First-principles data

CuAu2 (C2/m); PBEsol; conventional cell volume: 183.1 Å³; number of formula units Z: 4
Mg4SnSiO8 (F-43m); PBE; conventional cell volume (56 atoms): 610.9 Å³; volume per atom: 10.91 Å³
orthorhombic Zr2NbN3 (Cmcm, no. 63); PBE; conventional cell volume: 280.1 Å³; number of atoms in the cell: 24; volume per atom: 11.67 Å³
orthorhombic TaMn3Zn4 (Cmmm, no. 65); PBEsol; conventional cell volume: 215.3 Å³; number of atoms in the cell: 16
cubic PdAgZnTl (F-43m, no. 216); mBEEF; conventional cell volume (Z = 4): 279.6 Å³; volume per atom: 17.47 Å³
orthorhombic AgGaSSe (I212121, no. 24); SevenNet-0 (machine-learned potential); conventional cell volume: 382.4 Å³; number of atoms in the cell: 16
Mg2RhSn (F-43m); PBEsol; conventional cell volume (16 atoms): 277.1 Å³
trigonal W2CoNi2Si4 (P3m1, no. 156); SOGGA11; conventional cell volume: 131.2 Å³; number of atoms in the cell: 9
monoclinic MgSn2 (C2/m, no. 12); PET-OMAD-S (machine-learned potential) (remark: doubtful: it relaxed to a cell whose proportions differ from the given one's by over 8%); conventional cell volume (Z = 4): 291.9 Å³; volume per atom: 24.33 Å³
AlTi4N3 (P63/mmc); r2SCAN+rVV10; conventional cell volume: 179.0 Å³; number of formula units Z: 2
MgCu2-type LuAl2; LDA; conventional cell volume (24 atoms): 437.8 Å³
orthorhombic Hg2SeS (Cmmm, no. 65); PBEsol+D3; conventional cell volume: 445.3 Å³; number of atoms in the cell: 16; volume per atom: 27.83 Å³